- HfGa2 (space group Cmcm): r2SCAN conventional cell volume (Z = 4) 212.9 Å³
- N<sub>7</sub>Ti<sub>6</sub>Zr (space group R-3m, #166): PBE conventional cell volume (hexagonal axes, Z = 3) 418.2 Å³
- In3ClBr2 (space group P-6m2): PET-OMat-S (machine-learned potential) conventional cell volume 217.1 Å³, number of atoms in the cell 6
- Ga<sub>3</sub>Ni<sub>2</sub>Sr<sub>3</sub> (space group Cmcm, #63): r2SCAN conventional cell volume 755.5 Å³, number of atoms in the cell 32
- Zn3SiGe2C3S3 (space group P31m): PET-OMat-S (machine-learned potential) conventional cell volume (12 atoms) 181.5 Å³
- RbSe<sub>2</sub>Y (space group R-3m, #166): r²SCAN+rVV10 conventional cell volume (hexagonal axes) 361.9 Å³, number of atoms in the cell 12
- rhombohedral BiI<sub>3</sub>: r²SCAN+D4 conventional cell volume (hexagonal axes) 1060 Å³, number of atoms in the cell 24
- K<sub>3</sub>Lu<sub>3</sub>S<sub>2</sub>Se<sub>4</sub> (space group C2/m, #12): CAM-B3LYP conventional cell volume 665.6 Å³, number of formula units Z 2
- CdO<sub>4</sub>Os (space group Cmmm, #65): r2SCAN conventional cell volume 149.4 Å³, number of formula units Z 2
- AlPd<sub>6</sub>Zn (space group P4/mmm, #123): PET-OMat-S (machine-learned potential) conventional cell volume 119.3 Å³, number of formula units Z 1
- Ta<sub>4</sub>V (space group I4/m, #87): PBEsol conventional cell volume (Z = 2) 168.4 Å³
- hcp Cu: revPBE conventional cell volume (2 atoms) 24.57 Å³, volume per atom 12.28 Å³
- CIn<sub>2</sub>Zr (space group P6<sub>3</sub>/mmc, #194): r2SCAN conventional cell volume (Z = 2) 150.5 Å³
- Cd<sub>5</sub>MgS<sub>6</sub> (space group Cm, #8): PBEsol conventional cell volume 583.6 Å³, number of atoms in the cell 24, volume per atom 24.32 Å³
- C<sub>18</sub>H<sub>12</sub>Br<sub>4</sub> (space group P-1, #2): PET-OMAD-S+D3(BJ) (machine-learned potential) conventional cell volume 403.3 Å³, number of atoms in the cell 34
- double perovskite Ba<sub>2</sub>MgO<sub>6</sub>W (space group Fm-3m, #225): r2SCAN conventional cell volume 533.2 Å³, number of atoms in the cell 40